[r2SCAN+rVV10] bcc Li(100) on a tetragonal Mn2Au(110) substrate: interfacial work of separation = 1.72 J/m2, minimum atom–atom distance between film and substrate = 2.54 Å, contact potential = -1.62 eV
[r2SCAN+rVV10] fcc Al(111) on a cubic BAs(110) substrate (remark: this method failed a lab check: work of separation): interfacial work of separation = 1.29 J/m2
[r2SCAN+rVV10] Cr(110) on a ζ-Fe2N-structured Mo2C(111) substrate: interfacial work of separation = 3.57 J/m2, W_ad (capped at 2γ_metal) = 3.57 J/m2, Young–Dupré contact angle = 82 °, interfacial distance = 1.22 Å
[r2SCAN+rVV10] cubic ZnS(111)A on a rhombohedral Sb2Te2Se(0001) substrate, fit 2: interfacial work of separation = 0.328 J/m2, minimum atom–atom distance between film and substrate = 3.06 Å, dipole potential step across the interface = 0.243 eV
[r2SCAN+rVV10] Pna21 BeSiN2(010) on R-3c AlF3(01-12): interfacial work of separation = 1.30 J/m2, minimum atom–atom distance between film and substrate = 1.67 Å, dipole potential step across the interface = -2.32 eV
[r2SCAN+rVV10] orthorhombic Sb2S3(101) on a β-In2S3(001) substrate: interfacial work of separation = 0.34 J/m2, minimum atom–atom distance between film and substrate = 2.56 Å, dipole potential step across the interface = -0.09 eV
[r2SCAN+rVV10] orthorhombic GeSe(100) on a tetragonal AgAlSe2(103) substrate: interfacial work of separation = 0.32 J/m2, minimum atom–atom distance between film and substrate = 2.54 Å, dipole potential step across the interface = -0.58 eV
[r2SCAN+rVV10] fcc Al(100) on a tetragonal Hf3Ge(100) substrate: interfacial work of separation = 3.41 J/m2, minimum atom–atom distance between film and substrate = 2.70 Å, contact potential = 0.645 eV
[r2SCAN+rVV10] Li(110) on a WC-terminated ζ-Fe2N-structured W2C(110) substrate: interfacial work of separation = 2.69 J/m2, W_ad (capped at 2γ_metal) = 1.10 J/m2, Young–Dupré contact angle = 0 °, interfacial distance = 1.43 Å
[r2SCAN+rVV10] cubic CuCl(100) on a stannite Ag2ZnSnS4(001) substrate: interfacial work of separation = 0.855 J/m2, minimum atom–atom distance between film and substrate = 2.20 Å, dipole potential step across the interface = 0.730 eV
[r2SCAN+rVV10] R-3m KPrS2(10-14) on F-43m TaRuSb(100): interfacial work of separation = 1.53 J/m2, minimum atom–atom distance between film and substrate = 2.55 Å, dipole potential step across the interface = -1.33 eV
[r2SCAN+rVV10] rhombohedral GeTe(11-20) on a cubic KBr(100) substrate: interfacial work of separation = 0.21 J/m2, minimum atom–atom distance between film and substrate = 3.48 Å
[r2SCAN+rVV10] orthorhombic ZrTe5(010) on a hexagonal Mg(10-10) substrate: interfacial work of separation = 0.798 J/m2, minimum atom–atom distance between film and substrate = 2.68 Å, contact potential = 0.926 eV
[r2SCAN+rVV10] tetragonal ScVO4(100) on a trigonal BaZnO2(10-10) substrate: interfacial work of separation = 1.46 J/m2, minimum atom–atom distance between film and substrate = 1.94 Å, dipole potential step across the interface = 1.89 eV
[r2SCAN+rVV10] Fe(110) on a S-terminated 211 MAX-structured Ti2SC(0001) substrate: interfacial work of separation = 2.94 J/m2, W_ad (capped at 2γ_metal) = 2.94 J/m2, Young–Dupré contact angle = 88 °, interfacial distance = 1.95 Å
[r2SCAN+rVV10] Pd(111) on a Si-terminated A15-structured V3Si(111) substrate (remark: this method failed its lab check): interfacial work of separation = 4.65 J/m2, W_ad (capped at 2γ_metal) = 3.78 J/m2, Young–Dupré contact angle = 0 °
[r2SCAN+rVV10] cubic SnTe(100) on a cubic Ge(100) substrate: interfacial work of separation = 0.916 J/m2, minimum atom–atom distance between film and substrate = 2.67 Å, dipole potential step across the interface = -0.276 eV
[r2SCAN+rVV10] R-3m PdCoO2(01-12) on P63/mmc CuScO2(10-10) (remark: this method failed a lab check: work of separation): interfacial work of separation = 1.26 J/m2
[r2SCAN+rVV10] two-layer Na2Hf(OH)6: work of adhesion = 0.449 J/m2, shear stiffness K_s = 53.5 GPa/nm, vertical gap between the layers' outermost atomic centres = 0.483 Å
[r2SCAN+rVV10] I4/mmm WSi2(001) on Fd-3m Lu2Ti2O7(100) (remark: this method failed a lab check: work of separation): interfacial work of separation = 1.73 J/m2
[r2SCAN+rVV10] NiAl(110) on a Ti-terminated 211 MAX-structured Ti2GaC(0001) substrate: interfacial work of separation = 4.19 J/m2, W_ad (capped at 2γ_metal) = 4.00 J/m2, Young–Dupré contact angle = 0 °, interfacial distance = 2.27 Å
[r2SCAN+rVV10] trigonal HfTe2(0001) on a triclinic Fe3Al2Si3(001) substrate (remark: this method failed a lab check: work of separation): interfacial work of separation = 0.86 J/m2
[r2SCAN+rVV10] pyrite-type PdAs2(100) on a tetragonal Si3Ge(210) [diamond structure (310)] substrate (remark: this method failed a lab check: work of separation): interfacial work of separation = 1.69 J/m2
[r2SCAN+rVV10] C40 NbGe2(10-11) on a tetragonal ZrO2(001) substrate (remark: this method failed a lab check: work of separation): interfacial work of separation = 1.17 J/m2
[r2SCAN+rVV10] bilayer WCu2Te4 (remark: this method failed a lab check: work of separation): work of adhesion = 0.358 J/m2
[r2SCAN+rVV10] cubic YMg(100) on an orthorhombic Gd3GaO6(110) substrate (remark: this method failed a lab check: work of separation): interfacial work of separation = 1.60 J/m2
[r2SCAN+rVV10] cubic MnSe(100) on a tetragonal Ga2AsP(001) [zincblende (100)] substrate: interfacial work of separation = 1.17 J/m2, minimum atom–atom distance between film and substrate = 2.58 Å, dipole potential step across the interface = -0.52 eV
[r2SCAN+rVV10] hexagonal Sc5Si3(10-11) on a β-WP2(111) substrate: interfacial work of separation = 2.74 J/m2, minimum atom–atom distance between film and substrate = 2.36 Å, contact potential = -1.36 eV
[r2SCAN+rVV10] cubic ZrO2(110) on an orthorhombic Si2CN4(100) substrate: interfacial work of separation = 2.10 J/m2, minimum atom–atom distance between film and substrate = 1.64 Å, dipole potential step across the interface = -2.51 eV
[r2SCAN+rVV10] cubic LaH2(110) on a tetragonal Tb2O2Te(103) substrate (remark: this method failed a lab check: work of separation): interfacial work of separation = 0.92 J/m2
[r2SCAN+rVV10] cubic ScSb(100) on an orthorhombic SrCaGe(001) substrate (remark: this method failed a lab check: work of separation): interfacial work of separation = 0.89 J/m2
[r2SCAN+rVV10] Fm-3m Au(110) on P-4m2 AlInAs2(100) [zincblende (110)] (remark: this method failed a lab check: work of separation): interfacial work of separation = 1.46 J/m2